Simulation summary

Q: What does r2SCAN give for tetragonal GaPd$_{2}$Hf$_{2}$Sb in I$\bar{4}$2d, No. 122?
A: The unit cell volume is 483.1 Å³, the number of formula units Z is 4 and the volume per atom is 20.13 Å³.

Q: What does r2SCAN give for tetragonal GaSc in I4$_{1}$/amd, No. 141?
A: The unit cell volume is 318.2 Å³ and the number of formula units Z is 8.

Task: estimate the PET-MAD-S 1.6 (machine-learned potential) result for monoclinic GaAl$_{5}$NP$_{2}$As$_{3}$ in Cm, No. 8.
Answer: volume of the conventional unit cell 475.5 Å³, number of atoms in the cell 24 and volume per atom 19.81 Å³

Q: What does r²SCAN+rVV10 give for monoclinic ordered AgInTe$_{0.5}$Se$_{1.5}$ in C2, No. 5?
A: The unit cell volume is 464.3 Å³ and the number of atoms in the cell is 16.

Task: estimate the MACE-MPA-0 (machine-learned potential) result for trigonal BiIn$_{2}$Te$_{3}$ in P$\bar{3}$m1, No. 164.
Answer: cell volume (6 atoms) 202.0 Å³

Task: estimate the HSE06 result for monoclinic PbCdSr$_{4}$P$_{2}$As$_{2}$ in Pm, No. 6.
Answer: cell volume 306.2 Å³ and number of atoms in the cell 10

Q: What does r2SCAN give for tetragonal GaCuPt$_{2}$Sr in I$\bar{4}$m2, No. 119?
A: The cell volume V (Z = 2) is 193.7 Å³.

Task: estimate the PBEsol result for ZrSi2-type TiGe$_{2}$.
Answer: unit cell volume 188.6 Å³ and number of formula units Z 4

Task: estimate the r2SCAN result for Pb2CuNpO6 in C2/m.
Answer: cell volume (Z = 2) 284.8 Å³

Q: What does r2SCAN give for Mg4PdAu5 in P4/mmm?
A: The unit cell volume (Z = 1) is 172.2 Å³.

Task: estimate the r2SCAN result for tetragonal Al$_{2}$AgCo in P4/mmm, No. 123.
Answer: volume of the conventional unit cell (Z = 1) 55.14 Å³ and volume per atom 13.79 Å³

Q: What does PET-OMATPES (a learned potential that was trained on r²SCAN), at its own relaxed structure and not DFT's give for alpha-Zn3P2 in P42/nmc?
A: The unit cell volume (Z = 8) is 731.2 Å³.

Task: estimate the LDA result for cubic WS$_{2}$ in Pa$\bar{3}$, No. 205.
Answer: volume of the unit cell (Z = 4) 196.5 Å³

Q: What does r²SCANh give for monoclinic TiCuO$_{3}$ in Cc, No. 9?
A: The conventional cell volume is 204.0 Å³, the number of atoms in the cell is 20 and the volume per atom is 10.20 Å³.

Q: What does r2SCAN give for trigonal ordered Mg$_{0.2}$Zn$_{0.8}$O in P3m1, No. 156?
A: The volume of the unit cell is 236.2 Å³ and the number of atoms in the cell is 20.

Q: What does r2SCAN give for WC-type ZrSe in P$\bar{6}$m2, No. 187?
A: The cell volume V is 40.20 Å³, the number of formula units Z is 1 and the volume per atom is 20.10 Å³.

Q: What does PBEsol give for tetragonal MnZnGe in P4/nmm, No. 129 (remark: not the ground state)?
A: The volume of the unit cell (Z = 2) is 84.46 Å³ and the volume per atom is 14.08 Å³.

Q: What does r2SCAN give for Sc2CuS in Cmcm?
A: The unit cell volume (16 atoms) is 285.3 Å³ and the volume per atom is 17.83 Å³.

Task: estimate the PBE+D3(BJ) result for monoclinic CrMoO$_{3}$S$_{3}$ in Pm, No. 6.
Answer: cell volume V 164.8 Å³, number of formula units Z 1 and volume per atom 20.59 Å³

Q: What does r2SCAN give for monoclinic Ti$_{3}$Sr$_{3}$O$_{8}$ in C2/m, No. 12?
A: The conventional cell volume is 360.6 Å³ and the number of atoms in the cell is 28.

Task: estimate the r2SCAN result for KTlI2 in R-3m.
Answer: unit-cell volume (hexagonal axes) 533.1 Å³ and number of atoms in the cell 12

Q: What does r2SCAN give for La₄SiSbTe₂ in No. 74?
A: The unit cell volume is 1076 Å³ and the number of atoms in the cell is 32.

Q: What does PBE give for cubic ReVNaO$_{6}$ in F$\bar{4}$3m, No. 216?
A: The cell volume is 427.0 Å³, the number of formula units Z is 4 and the volume per atom is 11.86 Å³.

Task: estimate the MACE-MPA-0+D3(BJ) (machine-learned potential) result for rhombohedral AlScMgO$_{4}$ in R3m, No. 160.
Answer: conventional cell volume (hexagonal axes) 238.5 Å³ and number of atoms in the cell 21

Task: estimate the PBE+D3(BJ) result for InAl2As3 in P3m1.
Answer: unit cell volume (Z = 1) 148.6 Å³

Q: What does r2SCAN give for rhombohedral IrFe$_{3}$Sc$_{2}$ in R$\bar{3}$m, No. 166?
A: The volume of the unit cell (hexagonal axes, Z = 3) is 274.9 Å³ and the volume per atom is 15.27 Å³.

Q: What does PBEsol give for Cu3Mg(OH)6Cl2 in P-3m1?
A: The unit-cell volume is 189.9 Å³ and the number of atoms in the cell is 18.

Q: What does PBEsol give for tetragonal Ti$_{2}$Sr$_{2}$As$_{2}$OF$_{2}$ in I4/mmm, No. 139?
A: The unit cell volume (Z = 2) is 310.2 Å³.

Task: estimate the PET-OMAD-S (machine-learned potential) result for W3Ta8Mo in Immm.
Answer: conventional cell volume 404.4 Å³ and number of formula units Z 2

Task: estimate the PBE result for Li4AlGa3O8 in P-3m1.
Answer: unit-cell volume 174.3 Å³, number of formula units Z 1 and volume per atom 10.90 Å³

Task: estimate the PBEsol result for CuAlCl4 in Cmmm.
Answer: conventional cell volume (Z = 2) 246.4 Å³ and volume per atom 20.54 Å³

Q: What does LDA give for MgCd2SeSTe in Cm?
A: The cell volume is 331.3 Å³ and the number of formula units Z is 2.